First-principles data

1. LiSb3O4Cl2 (Amm2): PBEsol lowest zone-center optical phonon frequency (negative if imaginary) 84.28 cm-1, ⟨ε∞⟩ 5.817, n∞ (orientational average) 2.412
2. ScTiTaO6 (P42nm): SevenNet-0+D3(BJ) (machine-learned potential) lowest zone-center optical phonon frequency (negative if imaginary) 17.51 cm-1